Formula, Symmetry, Theory, Remark, Energy relative to the P2/m order with 44% unlike pairs [meV/atom]
ZrVMo2N4, P-1, N12, doubtful: it includes the strain energy of another functional's geometry, -4.082